Calculated properties

LaCo2B2 (101) surface (#139), top layer a half-occupied layer of La, then Co; r2SCAN meta-GGA; surface energy: 2.38 J m-2
CaN (001) surface (#12), top layer Ca, then N; r2SCAN meta-GGA; surface energy: 0.77 J m-2
Ag8In3 (100) surface (#12), slab thickness = 13.5 Å; DFT (PBEsol); surface energy: 1.09 J m-2
Pd2SnP (100) surface (#62), slab thickness = 13.8 Å; MS-B86bl (remark: doubtful: it includes the strain energy of another functional's geometry); surface energy: 0.92 J m-2
Cd3SiAs3 (10-1) surface (#13); r²SCAN+rVV10; surface energy: 0.59 J m-2
Li5NbP3 (Imm2), (101) surface; r2SCAN meta-GGA; surface energy: 0.57 J m-2
Cu2Mg5Cd3I18 (01-11) surface (#150); r²SCAN+rVV10; surface energy: 0.19 J m-2
Li3Au (111) surface (#225), top layer a half-occupied layer of Li, then Li and Au; r2SCAN meta-GGA; surface energy: 0.64 J m-2
CsNdHgPo3 (130) surface (#63); r²SCAN+rVV10 (remark: perhaps lowered by a distortion); surface energy: 0.32 J m-2
Hf2(CN2)N2 (0001) surface (#164), top layer N, then Hf; r2SCAN meta-GGA; surface energy: 1.49 J m-2
ZrPt5Zn4 (110) surface (#123), slab thickness = 6.1 Å; HSE06 hybrid DFT (remark: doubtful: it includes the strain energy of another functional's geometry); surface energy: 1.55 J m-2
cubic Laves phase ZrIr2 (100) surface; r2SCAN meta-GGA; surface energy: 2.28 J m-2
Mg2PtCu3 (0001) surface (#166); r2SCAN meta-GGA; surface energy: 1.56 J m-2
Ag16Ga8B8Se31S (010) surface (#1); r2SCAN meta-GGA; surface energy: 0.29 J m-2
CoRhGe (100) surface (#63); r2SCAN meta-GGA; surface energy: 1.87 J m-2
Ca2BiO2(AsO4) (#36), (110)-oriented surface, top layer O, then CaO; r2SCAN meta-GGA; surface energy: 0.68 J m-2
Ti3C2 MXene (0001) surface (#194); r2SCAN meta-GGA; surface energy: 1.73 J m-2
In2AlAs3 (110) surface (#119); r2SCAN meta-GGA; surface energy: 0.85 J m-2
Ni2TiO4 (nickel orthotitanate) (#227), (310)-oriented surface; r2SCAN meta-GGA; surface energy: 1.81 J m-2
Rh6Al2B (Fm-3m), (111) surface, 9.0 Å film; HSE06 hybrid DFT (remark: doubtful: it includes the strain energy of another functional's geometry); surface energy: 1.94 J m-2
YMgNiBi2 (R3m), (01-18) surface, no spin; r²SCAN+rVV10; surface energy: 0.94 J m-2
AgCuO2 (P21/c), (111) surface; r2SCAN meta-GGA; surface energy: 1.03 J m-2
Nb2VSe8S (10-2) surface (#11); r²SCAN+rVV10 (remark: perhaps lowered by a distortion); surface energy: 0.25 J m-2
TaVMo4 (100) surface (#65); r2SCAN meta-GGA; surface energy: 3.01 J m-2
CaFeOSe (Pnma), (001) surface, ending in Ca over Se; r2SCAN meta-GGA; surface energy: 0.70 J m-2
Ca2BAsN4 (301) surface (#82), different surface termination; r2SCAN meta-GGA (remark: may be polar); surface energy: 1.21 J m-2
PbSeO4 (I41/amd), (301) surface; r²SCAN+rVV10; surface energy: 0.41 J m-2
CdZn(NH2)F3 (P21), (012) surface; r2SCAN meta-GGA; surface energy: 0.32 J m-2
Rh7IrAl8 (11-20) surface (#160); r2SCAN meta-GGA; surface energy: 1.77 J m-2
A15 Nb3Sn (Pm-3n), (321) surface; r²SCAN+rVV10; surface energy: 2.41 J m-2
ZrAuIn (F-43m), (110) surface, 20.4 Å film; DFT (PBEsol); surface energy: 1.82 J m-2
Sr2Pt2Sn (100) surface (#15), slab thickness = 9.8 Å; rev-vdW-DF2 (remark: doubtful: it includes the strain energy of another functional's geometry); surface energy: 0.91 J m-2